Simulation summary

SCAN predicts that CaO has a formation energy of -3.3 eV/atom. In experiments on CaO (Fm-3m), the formation enthalpy is -635.09 kJ/mol (lime, 298 K, calorimetry).
PET-OMat-S (machine-learned potential) predicts that ordered Ba2SnSe0.5S3.5 (space group P1) has a formation energy of -1.4 eV/atom.